First-principles data

| crystal | space group | theory | result |
|---|---|---|---|
| Y₃Mg₃PtZn₂ | P6̄2m, no. 189 | DFT-r2SCAN | shear modulus 26.4 GPa; Young's modulus 69.9 GPa; Poisson ratio 0.32; density 5.50 g/cm³; hydrostatic bulk modulus 65.9 GPa; universal anisotropy index 1.3 |
| LiGaBr3 | P21/m | r2SCAN+rVV10 | shear modulus 10.9 GPa; Young's modulus 27.3 GPa; Poisson ratio 0.25; density 3.97 g/cm³; hydrostatic bulk modulus 18.0 GPa; universal anisotropy index 0.16 |
| K₂LaMoO₅ | Pnma, no. 62 | DFT-r2SCAN | shear modulus 31 GPa; Young's modulus 83 GPa |
| Mg₅InGa₆Al₃Te₂₀ | C2, no. 5 | DFT-r2SCAN | shear modulus 16 GPa; Young's modulus 41 GPa |
| C15 HoIr₂ | - | DFT-r2SCAN | shear modulus 94.1 GPa; Young's modulus 247 GPa; Poisson ratio 0.31; density 17.3 g/cm³; hydrostatic bulk modulus 219 GPa; universal anisotropy index 0.23 |
| Sr₂MnRuO₆ | I4/m, no. 87 | r2SCAN+U | shear modulus 77.7 GPa; Young's modulus 200 GPa; Poisson ratio 0.29; density 5.91 g/cm³; hydrostatic bulk modulus 154 GPa; universal anisotropy index 0.37 |
| ScAgSb₂ | P4/nmm, no. 129 | DFT-r2SCAN | shear modulus 26.4 GPa; Young's modulus 70.6 GPa; Poisson ratio 0.34; density 7.21 g/cm³; hydrostatic bulk modulus 68.6 GPa; universal anisotropy index 0.78 |
| Ca₈Bi₅Te | I4̄, no. 82 | r2SCAN+rVV10 | shear modulus 20.9 GPa; Young's modulus 53.3 GPa; Poisson ratio 0.27; density 5.66 g/cm³; hydrostatic bulk modulus 39.4 GPa; universal anisotropy index 0.35 |
| C₆H₅NO₇PbS | P1̄, no. 2 | r2SCAN+rVV10 | shear modulus 9.8 GPa; Young's modulus 25.9 GPa; Poisson ratio 0.32; density 3.24 g/cm³; hydrostatic bulk modulus 21.8 GPa; universal anisotropy index 1.7 |
| Ca₂AuZn₃ | Cm, no. 8 | DFT-r2SCAN | shear modulus 22.5 GPa; Young's modulus 59.7 GPa; Poisson ratio 0.33; density 6.27 g/cm³; hydrostatic bulk modulus 57.0 GPa; universal anisotropy index 0.61 |
| CuSnO3 | Ibca | r2SCAN+U | shear modulus 64 GPa; Young's modulus 171 GPa |
| FrVOCl₄ | C2, no. 5 | r2SCAN+U+rVV10 | shear modulus 5.8 GPa; Young's modulus 15.2 GPa; Poisson ratio 0.31; density 3.76 g/cm³; hydrostatic bulk modulus 12.8 GPa; universal anisotropy index 4.3 |